Calculated properties

cubic PdCaSi (#198) by r2SCAN => plasma energy 2.68 eV, v_F,rms 5.21 ×10⁵ m/s, ρλ 36.7 ×10⁻¹⁶ Ω m²
monoclinic In6Ag3Sr (#11) by r2SCAN => heat of formation -0.20 eV per atom